Calculated properties

r2SCAN+rVV10 predicts that 193Ir Mössbauer spectroscopy of CsRb2IrBr6 in No. 59 has an Ir IS vs. Ir metal of -2.02 mm/s.